Calculations on ordered Sr0.25Ca0.75Ag (space group Pmm2, no. 25) with r²SCAN yield a N_4d(EF) of Sr in states/(eV·Sr atom) of 0.80, a N_3d(EF) of Ca in states/(eV·Ca atom) of 0.55 and a N_4d(EF) of Ag in states/(eV·Ag atom) of 0.028.

With r²SCAN, we obtain for LaNiP (space group P63/mmc) a N_5d(EF) of La in states/(eV·La atom) of 0.73, a N_4f(EF) of La in states/(eV·La atom) of 0.057, a N_3d(EF) of Ni in states/(eV·Ni atom) of 0.33 and a N_3p(EF) of P in states/(eV·P atom) of 0.20.

Calculations on Zr8Ni3Au (space group C222) with r²SCAN yield a N_4d(EF) of Zr in states/(eV·Zr atom) of 1.02, a N_3d(EF) of Ni in states/(eV·Ni atom) of 0.35 and a N_5d(EF) of Au in states/(eV·Au atom) of 0.085.

With r²SCAN, we obtain for Ni15AlGe4 (space group P4/mmm, no. 123) a N_3d(EF) of Ni in states/(eV·Ni atom) of 0.67, a N_3p(EF) of Al in states/(eV·Al atom) of 0.047, a N_4s(EF) of Ge in states/(eV·Ge atom) of 0.006 and a N_4p(EF) of Ge in states/(eV·Ge atom) of 0.066.

Calculations on Mg2HfRh3 (space group P-3m1, no. 164) with r²SCAN yield a N_5d(EF) of Hf in states/(eV·Hf atom) of 0.30 and a N_4d(EF) of Rh in states/(eV·Rh atom) of 0.28.

Calculations on CaIrGe2 (space group Cmcm, no. 63) with r²SCAN yield a N_3d(EF) of Ca in states/(eV·Ca atom) of 0.26, a N_5d(EF) of Ir in states/(eV·Ir atom) of 0.47, a N_4s(EF) of Ge in states/(eV·Ge atom) of 0.070 and a N_4p(EF) of Ge in states/(eV·Ge atom) of 0.31.

With r²SCAN, we obtain for LaCe2YS4 (space group P2/m) a N_5d(EF) of La in states/(eV·La atom) of 0.77, a N_4f(EF) of La in states/(eV·La atom) of 0.18, a N_5d(EF) of Ce in states/(eV·Ce atom) of 0.78, a N_4f(EF) of Ce in states/(eV·Ce atom) of 0.91, a N_4d(EF) of Y in states/(eV·Y atom) of 0.74 and a N_3p(EF) of S in states/(eV·S atom) of 0.052.

With r2SCAN+U, we obtain for Rb2Co3AcF12 (space group R-3, no. 148) a N_3d(EF) of Co in states/(eV·Co atom) of 1.49, a N_6d(EF) of Ac in states/(eV·Ac atom) of 0.003, a N_5f(EF) of Ac in states/(eV·Ac atom) of 0.002 and a N_2p(EF) of F in states/(eV·F atom) of 0.064.

Calculations on Y4RuGa12 (space group Im-3m, no. 229) with r²SCAN yield a N_4d(EF) of Y in states/(eV·Y atom) of 0.49, a N_4d(EF) of Ru in states/(eV·Ru atom) of 1.28, a N_4s(EF) of Ga in states/(eV·Ga atom) of 0.053 and a N_4p(EF) of Ga in states/(eV·Ga atom) of 0.27.

Calculations on Sr8Co8O23 (space group Fmm2, no. 42) with r2SCAN+U yield a N_4d(EF) of Sr in states/(eV·Sr atom) of 0.003, a N_3d(EF) of Co in states/(eV·Co atom) of 0.10 and a N_2p(EF) of O in states/(eV·O atom) of 0.10.

Calculations on Sr2Ir2Zn3 (space group C2/m, no. 12) with r²SCAN yield a N_4d(EF) of Sr in states/(eV·Sr atom) of 0.40, a N_5d(EF) of Ir in states/(eV·Ir atom) of 0.50 and a N_3d(EF) of Zn in states/(eV·Zn atom) of 0.014.

Calculations on FeIrAl2 (space group P4/mmm) with r²SCAN yield a N_3d(EF) of Fe in states/(eV·Fe atom) of 0.33, a N_5d(EF) of Ir in states/(eV·Ir atom) of 0.098 and a N_3p(EF) of Al in states/(eV·Al atom) of 0.064.

Calculations on La2RhAu (space group Amm2, no. 38) with r²SCAN yield a N_5d(EF) of La in states/(eV·La atom) of 0.72, a N_4f(EF) of La in states/(eV·La atom) of 0.070, a N_4d(EF) of Rh in states/(eV·Rh atom) of 0.16 and a N_5d(EF) of Au in states/(eV·Au atom) of 0.041.

Calculations on Sr2RhZn3Ga4 (space group P-4m2, no. 115) with r²SCAN yield a N_4d(EF) of Sr in states/(eV·Sr atom) of 0.48, a N_4d(EF) of Rh in states/(eV·Rh atom) of 0.78, a N_3d(EF) of Zn in states/(eV·Zn atom) of 0.014, a N_4s(EF) of Ga in states/(eV·Ga atom) of 0.062 and a N_4p(EF) of Ga in states/(eV·Ga atom) of 0.46.

With r²SCAN, we obtain for Ni6Pt5Ge (space group Immm, no. 71) a N_3d(EF) of Ni in states/(eV·Ni atom) of 1.51, a N_5d(EF) of Pt in states/(eV·Pt atom) of 0.62, a N_4s(EF) of Ge in states/(eV·Ge atom) of 0.071 and a N_4p(EF) of Ge in states/(eV·Ge atom) of 0.26.

With r²SCAN, we obtain for Ti3Pd4Au2 (space group P-1) a N_3d(EF) of Ti in states/(eV·Ti atom) of 1.06, a N_4d(EF) of Pd in states/(eV·Pd atom) of 0.13 and a N_5d(EF) of Au in states/(eV·Au atom) of 0.075.

Calculations on Sr5MgIn4 (space group P4/mmm, no. 123) with r²SCAN yield a N_4d(EF) of Sr in states/(eV·Sr atom) of 0.48, a N_5s(EF) of In in states/(eV·In atom) of 0.039 and a N_5p(EF) of In in states/(eV·In atom) of 0.63.

With r²SCAN, we obtain for Mo2AlSi3 (space group P1, no. 1) a N_4d(EF) of Mo in states/(eV·Mo atom) of 0.78, a N_3p(EF) of Al in states/(eV·Al atom) of 0.067 and a N_3p(EF) of Si in states/(eV·Si atom) of 0.052.

Calculations on Zn2AlTe4 (space group P-42m, no. 111) with r2SCAN+rVV10 yield a N_3d(EF) of Zn in states/(eV·Zn atom) of 0.040, a N_3p(EF) of Al in states/(eV·Al atom) of 0.048, a N_5s(EF) of Te in states/(eV·Te atom) of 0.015 and a N_5p(EF) of Te in states/(eV·Te atom) of 1.18.

With r²SCAN, we obtain for Y3AgIn3Ge2 (space group P-62m, no. 189) a N_4d(EF) of Y in states/(eV·Y atom) of 0.70, a N_4d(EF) of Ag in states/(eV·Ag atom) of 0.10, a N_5s(EF) of In in states/(eV·In atom) of 0.075, a N_5p(EF) of In in states/(eV·In atom) of 0.22, a N_4s(EF) of Ge in states/(eV·Ge atom) of 0.029 and a N_4p(EF) of Ge in states/(eV·Ge atom) of 0.27.

Calculations on Ti4SnN2Se (space group P-6m2, no. 187) with r²SCAN yield a N_3d(EF) of Ti in states/(eV·Ti atom) of 0.89, a N_5s(EF) of Sn in states/(eV·Sn atom) of 0.036, a N_5p(EF) of Sn in states/(eV·Sn atom) of 0.23, a N_2p(EF) of N in states/(eV·N atom) of 0.059 and a N_4p(EF) of Se in states/(eV·Se atom) of 0.11.

With r2SCAN+rVV10, we obtain for La2Te (space group Cmcm, no. 63) a N_5d(EF) of La in states/(eV·La atom) of 1.05, a N_4f(EF) of La in states/(eV·La atom) of 0.10, a N_5s(EF) of Te in states/(eV·Te atom) of 0.011 and a N_5p(EF) of Te in states/(eV·Te atom) of 0.066.

Calculations on CaRhIr (space group Imma, no. 74) with r²SCAN yield a N_3d(EF) of Ca in states/(eV·Ca atom) of 0.087, a N_4d(EF) of Rh in states/(eV·Rh atom) of 1.13 and a N_5d(EF) of Ir in states/(eV·Ir atom) of 1.14.

With r²SCAN, we obtain for Ag6AlF12 (space group R-3, no. 148) a N_4d(EF) of Ag in states/(eV·Ag atom) of 0.43, a N_3p(EF) of Al in states/(eV·Al atom) of 0.004 and a N_2p(EF) of F in states/(eV·F atom) of 0.10.

With r2SCAN+rVV10, we obtain for La4GeBiN (space group Cmcm, no. 63) a N_5d(EF) of La in states/(eV·La atom) of 0.70, a N_4f(EF) of La in states/(eV·La atom) of 0.075, a N_4s(EF) of Ge in states/(eV·Ge atom) of 0.006, a N_4p(EF) of Ge in states/(eV·Ge atom) of 0.18, a N_6s(EF) of Bi in states/(eV·Bi atom) of 0.004 and a N_6p(EF) of Bi in states/(eV·Bi atom) of 0.061.

With r²SCAN, we obtain for ErNi9In2 (space group P4/mbm) a N_5d(EF) of Er in states/(eV·Er atom) of 0.29, a N_3d(EF) of Ni in states/(eV·Ni atom) of 0.83, a N_5s(EF) of In in states/(eV·In atom) of 0.060 and a N_5p(EF) of In in states/(eV·In atom) of 0.24.

Calculations on Mg3Pd4 (space group R-3, no. 148) with r²SCAN yield a N_4d(EF) of Pd in states/(eV·Pd atom) of 0.23.

With r2SCAN+rVV10, we obtain for Gd8CrTe13Cl (space group Cmc2_1, no. 36) a N_5d(EF) of Gd in states/(eV·Gd atom) of 0.016, a N_4f(EF) of Gd in states/(eV·Gd atom) of 0.003, a N_3d(EF) of Cr in states/(eV·Cr atom) of 0.004, a N_5s(EF) of Te in states/(eV·Te atom) of 0.00, a N_5p(EF) of Te in states/(eV·Te atom) of 0.037 and a N_3p(EF) of Cl in states/(eV·Cl atom) of 0.002.

With r²SCAN, we obtain for TbMn2 (space group Cmcm) a N_5d(EF) of Tb in states/(eV·Tb atom) of 0.86 and a N_3d(EF) of Mn in states/(eV·Mn atom) of 0.50.

With r²SCAN, we obtain for Sc5HfIr6 (space group Immm, no. 71) a N_3d(EF) of Sc in states/(eV·Sc atom) of 0.21, a N_5d(EF) of Hf in states/(eV·Hf atom) of 0.27 and a N_5d(EF) of Ir in states/(eV·Ir atom) of 0.63.

With r²SCAN, we obtain for RuRhCuGe (space group F-43m, no. 216) a N_4d(EF) of Ru in states/(eV·Ru atom) of 1.92, a N_4d(EF) of Rh in states/(eV·Rh atom) of 0.96, a N_3d(EF) of Cu in states/(eV·Cu atom) of 0.69, a N_4s(EF) of Ge in states/(eV·Ge atom) of 0.031 and a N_4p(EF) of Ge in states/(eV·Ge atom) of 0.12.

With r²SCAN, we obtain for LiMn3S6 (space group C2/m, no. 12) a N_3d(EF) of Mn in states/(eV·Mn atom) of 0.042 and a N_3p(EF) of S in states/(eV·S atom) of 0.036.